| crystal | symmetry | theory | result |
|---|---|---|---|
| Sr2MnIr4Ge3 | P-4m2 | r2SCAN | average Sr Bader charge 1.40 e; average Mn Bader charge 0.77 e; average Ir Bader charge -1.09 e; average Ge Bader charge 0.27 e |
| CuMg14FeO16 | P4/mmm | r²SCAN+U | average Cu Bader charge 0.98 e; average Mg Bader charge 1.74 e; average Fe Bader charge 1.58 e; average O Bader charge -1.69 e |
| K3Ti(O2)2F3 | Cmcm | r2SCAN | average K Bader charge 0.89 e; average Ti Bader charge 2.33 e; average O Bader charge -0.66 e; average F Bader charge -0.79 e |
| BaZrI6 | C2/m | r²SCAN+rVV10 | average Ba Bader charge 1.53 e; average Zr Bader charge 2.05 e; average I Bader charge -0.60 e |
| TlNiAlF6 | P312 | r²SCAN+U | average Tl Bader charge 0.93 e; average Ni Bader charge 1.49 e; average Al Bader charge 2.63 e; average F Bader charge -0.84 e |
| Y6Pt2S | P21/c | r2SCAN | average Y Bader charge 1.27 e; average Pt Bader charge -2.96 e; average S Bader charge -1.71 e |
| C15H13ClI2N2O3 | P-1 | r²SCAN+rVV10 | average C Bader charge 0.19 e; average H Bader charge 0.19 e; average O Bader charge -1.21 e; average N Bader charge -0.85 e; average I Bader charge 0.14 e; average Cl Bader charge -0.26 e |
| Ca2Ru2B2C | C2/m | r2SCAN | average Ca Bader charge 1.42 e; average Ru Bader charge -0.27 e; average B Bader charge -0.59 e; average C Bader charge -1.12 e |
| ordered Sr1.5Ca0.5LaTe3 | C2/m | r²SCAN+rVV10 | average Sr Bader charge 1.43 e; average Ca Bader charge 1.47 e; average La Bader charge 1.58 e; average Te Bader charge -1.49 e |
| C7H5LaO7S | P-1 | r²SCAN+rVV10 | average La Bader charge 2.32 e; average H Bader charge 0.31 e; average C Bader charge 0.31 e; average O Bader charge -1.34 e; average S Bader charge 3.32 e |
| La6MgAl5 | Cmmm | r2SCAN | average La Bader charge 1.06 e; average Mg Bader charge 0.25 e; average Al Bader charge -1.32 e |
| ordered Zr2In0.5Al0.5N | P-6m2 | r2SCAN | average Zr Bader charge 1.47 e; average In Bader charge -0.96 e; average Al Bader charge -0.97 e; average N Bader charge -1.96 e |
| C14H14BrNO | P-1 | r²SCAN+rVV10 | average C Bader charge 0.07 e; average H Bader charge 0.17 e; average O Bader charge -1.22 e; average N Bader charge -1.37 e; average Br Bader charge -0.75 e |
| MgAuP | P3m1 | r2SCAN | average Mg Bader charge 1.65 e; average Au Bader charge -0.64 e; average P Bader charge -1.01 e |
| SrCr10O15 | Cmce | r²SCAN+U | average Sr Bader charge 1.70 e; average Cr Bader charge 1.77 e; average O Bader charge -1.29 e |
| Eu4Bi2O | I4/mmm | r²SCAN+rVV10 | average Eu Bader charge 1.28 e; average Bi Bader charge -1.82 e; average O Bader charge -1.46 e |
| MoCo3Al2 | P4/mmm | r2SCAN | average Mo Bader charge 0.45 e; average Co Bader charge -1.46 e; average Al Bader charge 1.97 e |
| GdPdSi | Pmmn | r2SCAN | average Gd Bader charge 1.58 e; average Pd Bader charge -1.07 e; average Si Bader charge -0.51 e |
| SrIn2SnBi2 | Pmc21 | r²SCAN+rVV10 | average Sr Bader charge 1.36 e; average In Bader charge 0.12 e; average Sn Bader charge -0.19 e; average Bi Bader charge -0.70 e |
| Mg6CoGa2 | Imm2 | r2SCAN | average Mg Bader charge 1.44 e; average Co Bader charge -3.75 e; average Ga Bader charge -2.44 e |
| η2-CuAl | - | r2SCAN | average Cu Bader charge -1.47 e; average Al Bader charge 1.47 e |
| TiAu | P4/mmm | r2SCAN | average Ti Bader charge 1.34 e; average Au Bader charge -1.34 e |
| C7H5KO5S | P-1 | r²SCAN+rVV10 | average K Bader charge 0.90 e; average H Bader charge 0.20 e; average C Bader charge 0.20 e; average O Bader charge -1.34 e; average S Bader charge 3.40 e |
| SrLaAgSe3 | Pnma | r²SCAN+rVV10 | average Ag Bader charge 0.11 e; average Sr Bader charge 1.54 e; average La Bader charge 1.82 e; average Se Bader charge -1.16 e |
| Ti2Rh3Ga | P-3m1 | r2SCAN | average Ti Bader charge 1.48 e; average Rh Bader charge -1.12 e; average Ga Bader charge 0.39 e |
| Sc7Au3N2 | Cmmm | r2SCAN | average Sc Bader charge 1.60 e; average Au Bader charge -2.40 e; average N Bader charge -2.00 e |
| LaRuZn4 | Cmmm | r2SCAN | average La Bader charge 1.33 e; average Ru Bader charge -0.94 e; average Zn Bader charge -0.10 e |
| Ba8InAl2 | Immm | r2SCAN | average Ba Bader charge 0.82 e; average In Bader charge -2.20 e; average Al Bader charge -2.17 e |
| BaSn(AsO4)2 | P-3 | r2SCAN | average Ba Bader charge 1.70 e; average Sn Bader charge 2.69 e; average As Bader charge 2.84 e; average O Bader charge -1.26 e |
| Ca2GaGeN | P21/m | r2SCAN | average Ca Bader charge 1.44 e; average Ga Bader charge 0.30 e; average Ge Bader charge -1.34 e; average N Bader charge -1.84 e |
| TiMo2Se2S4 | P3m1 | r²SCAN+rVV10 | average Ti Bader charge 1.58 e; average Mo Bader charge 1.34 e; average Se Bader charge -0.79 e; average S Bader charge -0.67 e |
| Ti3In | Pm-3n | r2SCAN | average Ti Bader charge 0.58 e; average In Bader charge -1.73 e |